{"formula": "CuNaF2", "sg": "P4/mmm, tetragonal", "xc": "optB88-vdW", "cell volume (4 atoms) [Å³]": 49.21, "volume per atom [Å³]": 12.30}